Simulation summary

We ran r²SCAN+U on MgCrAs₂O₇ (space group P2₁/c) and found that its Mg-site Vzz is 0.93 ×10²¹ V/m², its quadrupole asymmetry parameter for magnesium is 0.23, its absolute value of eQV_zz/h at the magnesium nucleus is 4.48 MHz, its frequency of the uppermost Mg NQR line is 1.33 MHz, its Cr-site Vzz is -3.23 ×10²¹ V/m² and its quadrupole asymmetry parameter for chromium is 0.73.